PET-OMat-S (machine-learned potential) gives cubic LuF3 (lutetium fluoride) (No. 221) (started as R-3c) a ΔE (vs. Pm-3m phase) of 0.00 meV per atom.